Within r²SCAN+U+rVV10, KCoBr₂F (space group P2₁/m) is found to have a field gradient Vzz (K) of 2.13 ×10²¹ V/m², a field gradient's asymmetry (K) of 0.13, a quadrupole coupling size (K) of 3.11 MHz, a highest NQR line (K) of 1.56 MHz, a field gradient Vzz (Co) of -8.64 ×10²¹ V/m² and a field gradient's asymmetry (Co) of 0.62.
BaLiPt (space group P4/nmm) was studied in HSE06 (remark: doubtful), where its density of states within about 0.2 eV of the Fermi level equals 0.376 states/eV per atom.